Q: What does SevenNet-l3i5 (machine-learned potential) give for Y6Rh2Al5SnGe4 (Amm2)?
A: The formation enthalpy is -0.88 eV atom⁻¹.

Task: estimate the LDA result for CsLi2As (R-3m).
Answer: formation enthalpy -0.63 eV atom⁻¹

Q: What does r2SCAN give for TaNbSi2C4 (P3m1)?
A: The formation enthalpy is -0.08 eV atom⁻¹.

Task: estimate the r2SCAN result for Ca5Ru2N6 (calcium ruthenium nitride) (No. 15).
Answer: formation enthalpy -0.71 eV atom⁻¹

Task: estimate the r2SCAN result for intermetallic Ni2AgAl5 (No. 3).
Answer: formation enthalpy -0.21 eV atom⁻¹

Task: estimate the r2SCAN result for Ta3Ti5 (P4/mmm).
Answer: formation enthalpy 0.12 eV atom⁻¹

Task: estimate the r2SCAN result for YNiZnSi2 (I-4m2).
Answer: formation enthalpy -0.69 eV atom⁻¹

Task: estimate the r2SCAN result for Ce3NpO8 (cerium neptunium oxide) (No. 166).
Answer: formation enthalpy -3.71 eV atom⁻¹

Q: What does r2SCAN give for BaCu4P10 (R3m)?
A: The formation enthalpy is -0.34 eV atom⁻¹.

Q: What does r2SCAN give for SrSiF (R-3m)?
A: The formation enthalpy is -2.29 eV atom⁻¹.

Task: estimate the r2SCAN result for intermetallic Nd2PdPb (No. 11).
Answer: formation enthalpy -0.72 eV atom⁻¹

Q: What does r2SCAN+rVV10 give for CeTeI (No. 59)?
A: The formation enthalpy is -1.65 eV atom⁻¹.